Calculated properties

r²SCAN predicts that Y2Si3 (space group Cmcm) has a reflectance (450 nm) of 47 %, a reflectance (550 nm) of 57 %, a reflectance (633 nm) of 59 % and a reflectance (650 nm) of 60 %.
r²SCAN predicts that the hafnium zirconium tantalum nitride Hf2ZrTaN4 (space group P2/m, no. 10) has a reflectance (450 nm) of 79 %, a reflectance (550 nm) of 87 %, a reflectance (633 nm) of 89 % and a reflectance (650 nm) of 90 %.
r²SCAN predicts that the titanium tantalum carbide Ti2Ta2C3 (space group C2/m, no. 12) has a reflectance (450 nm) of 46 %, a reflectance (550 nm) of 49 %, a reflectance (633 nm) of 50 % and a reflectance (650 nm) of 50 %.
r²SCAN gives Rh5Si2B (space group Pbam) a reflectance (450 nm) of 49 %, a reflectance (550 nm) of 53 %, a reflectance (633 nm) of 59 % and a reflectance (650 nm) of 60 %.
r²SCAN predicts that the La-Pd-In compound LaPd6In (space group P4/mmm, no. 123) has a reflectance (450 nm) of 52 %, a reflectance (550 nm) of 56 %, a reflectance (633 nm) of 55 % and a reflectance (650 nm) of 55 %.
r2SCAN+rVV10 gives the yttrium tin telluride YSnTe3 (space group C2/m, no. 12) a reflectance (450 nm) of 47 %, a reflectance (550 nm) of 47 %, a reflectance (633 nm) of 45 % and a reflectance (650 nm) of 45 %.
r²SCAN predicts that the Pt-Cu-Zn compound PtCu2Zn (space group P4/mmm, no. 123) has a reflectance (450 nm) of 56 %, a reflectance (550 nm) of 63 %, a reflectance (633 nm) of 69 % and a reflectance (650 nm) of 70 %.
r²SCAN predicts that the lanthanum palladium platinum germanide LaPdPtGe2 (space group P4/nmm, no. 129) has a reflectance (450 nm) of 42 %, a reflectance (550 nm) of 43 %, a reflectance (633 nm) of 52 % and a reflectance (650 nm) of 53 %.